Simulation summary

| Formula | Space group | Case | Functional | Remark | Result |
|---|---|---|---|---|---|
| BaCu2SnS4 | P3121 | electrons | HSE06 + spin-orbit coupling | - | Seebeck coefficient S at T = 900 K and doping concentration 1e+18 cm⁻³ -452 uV/K; Seebeck coefficient S at T = 900 K and doping concentration 1e+19 cm⁻³ -259 uV/K; Seebeck coefficient S at T = 900 K and doping concentration 1e+20 cm⁻³ -103 uV/K |
| Cl2 Hg3 Te2 | I213, no. 199 | hole-type charge carriers | r²SCAN + spin-orbit coupling | - | Seebeck coefficient S at T = 900 K and doping concentration 1e+18 cm⁻³ 828 uV/K; Seebeck coefficient S at T = 900 K and doping concentration 1e+19 cm⁻³ 629 uV/K; Seebeck coefficient S at T = 900 K and doping concentration 1e+20 cm⁻³ 431 uV/K; Seebeck coefficient S at T = 900 K and doping concentration 1e+21 cm⁻³ 231 uV/K |
| Ac2O3 | P-3m1 | holes | HSE06 + spin-orbit coupling | - | Seebeck coefficient S at T = 900 K and doping concentration 1e+18 cm⁻³ 845 uV/K; Seebeck coefficient S at T = 900 K and doping concentration 1e+19 cm⁻³ 647 uV/K; Seebeck coefficient S at T = 900 K and doping concentration 1e+20 cm⁻³ 448 uV/K; Seebeck coefficient S at T = 900 K and doping concentration 1e+21 cm⁻³ 251 uV/K |
| Sr4V2O9 | P-3c1 | electrons | HSE06 + spin-orbit coupling | The electrons are so heavy that they may hop rather than move in bands, which the calculation assumes | Seebeck coefficient S at T = 900 K and doping concentration 1e+18 cm⁻³ -857 uV/K; Seebeck coefficient S at T = 900 K and doping concentration 1e+19 cm⁻³ -658 uV/K; Seebeck coefficient S at T = 900 K and doping concentration 1e+20 cm⁻³ -460 uV/K; Seebeck coefficient S at T = 900 K and doping concentration 1e+21 cm⁻³ -262 uV/K |
| Au1 K1 Na2 O2 | Pnnm, no. 58 | hole-type charge carriers | HSE06 + spin-orbit coupling | The holes are so heavy that they may hop rather than move in bands, which the calculation assumes | Seebeck coefficient S at T = 900 K and doping concentration 1e+18 cm⁻³ 860 uV/K; Seebeck coefficient S at T = 900 K and doping concentration 1e+19 cm⁻³ 661 uV/K; Seebeck coefficient S at T = 900 K and doping concentration 1e+20 cm⁻³ 463 uV/K; Seebeck coefficient S at T = 900 K and doping concentration 1e+21 cm⁻³ 264 uV/K |
| Bi1 Pt1 Sc1 | F-43m, no. 216 | n-type carriers | HSE06 + spin-orbit coupling | - | Seebeck coefficient S at T = 900 K and doping concentration 1e+18 cm⁻³ 3 uV/K; Seebeck coefficient S at T = 900 K and doping concentration 1e+19 cm⁻³ -25 uV/K; Seebeck coefficient S at T = 900 K and doping concentration 1e+20 cm⁻³ -139 uV/K |
| brookite titanium(IV) oxide | - | hole-type charge carriers | r²SCAN + spin-orbit coupling | - | Seebeck coefficient S at T = 900 K and doping concentration 1e+18 cm⁻³ 808 uV/K; Seebeck coefficient S at T = 900 K and doping concentration 1e+19 cm⁻³ 610 uV/K; Seebeck coefficient S at T = 900 K and doping concentration 1e+20 cm⁻³ 414 uV/K; Seebeck coefficient S at T = 900 K and doping concentration 1e+21 cm⁻³ 230 uV/K |
| WMoSe3S | P-6m2 | holes | HSE06 + spin-orbit coupling | - | Seebeck coefficient S at T = 900 K and doping concentration 1e+18 cm⁻³ 334 uV/K; Seebeck coefficient S at T = 900 K and doping concentration 1e+19 cm⁻³ 369 uV/K; Seebeck coefficient S at T = 900 K and doping concentration 1e+20 cm⁻³ 200 uV/K; Seebeck coefficient S at T = 900 K and doping concentration 1e+21 cm⁻³ 97 uV/K |
| thenardite-type cadmium orthosilicate | - | hole-type charge carriers | r²SCAN + spin-orbit coupling | - | Seebeck coefficient S at T = 900 K and doping concentration 1e+18 cm⁻³ 885 uV/K; Seebeck coefficient S at T = 900 K and doping concentration 1e+19 cm⁻³ 686 uV/K; Seebeck coefficient S at T = 900 K and doping concentration 1e+20 cm⁻³ 488 uV/K; Seebeck coefficient S at T = 900 K and doping concentration 1e+21 cm⁻³ 292 uV/K |
| La2 O6 Rh1 Sc1 | P21/c, no. 14 | hole-type charge carriers | HSE06 + spin-orbit coupling | - | Seebeck coefficient S at T = 900 K and doping concentration 1e+18 cm⁻³ 822 uV/K; Seebeck coefficient S at T = 900 K and doping concentration 1e+19 cm⁻³ 624 uV/K; Seebeck coefficient S at T = 900 K and doping concentration 1e+20 cm⁻³ 426 uV/K; Seebeck coefficient S at T = 900 K and doping concentration 1e+21 cm⁻³ 232 uV/K |
| orthorhombic bismuth sulphide | - | hole-type charge carriers | r²SCAN + spin-orbit coupling | The undoped crystal's own electrons and holes change the coefficient by 10 μV/K or more up to 10¹⁸ per cm³ at 900 K, and the second set's often at heavier doping and lower temperature too. Those values hang on the gap, and on giving electrons and holes the same relaxation time. r2SCAN usually makes a gap too narrow | Seebeck coefficient S at T = 900 K and doping concentration 1e+18 cm⁻³ 597 uV/K; Seebeck coefficient S at T = 900 K and doping concentration 1e+19 cm⁻³ 560 uV/K; Seebeck coefficient S at T = 900 K and doping concentration 1e+20 cm⁻³ 366 uV/K; Seebeck coefficient S at T = 900 K and doping concentration 1e+21 cm⁻³ 186 uV/K |
| Bi2 O6 Sr1 | P-31m, no. 162 | hole-type charge carriers | r²SCAN + spin-orbit coupling | The holes are so heavy that they may hop rather than move in bands, which the calculation assumes | Seebeck coefficient S at T = 900 K and doping concentration 1e+18 cm⁻³ 891 uV/K; Seebeck coefficient S at T = 900 K and doping concentration 1e+19 cm⁻³ 693 uV/K; Seebeck coefficient S at T = 900 K and doping concentration 1e+20 cm⁻³ 495 uV/K; Seebeck coefficient S at T = 900 K and doping concentration 1e+21 cm⁻³ 298 uV/K |